Simulation summary

AMSET (on r2SCAN's bands) gives Cu₃PSe₂S₂ [No. 31] (light: 638, lifetime: 1, gap: HSE06, bands: semilocal) a μe in the photovoltaic cell of 188.7 cm² V⁻¹ s⁻¹ and a μp in the cell of 104.8 cm² V⁻¹ s⁻¹.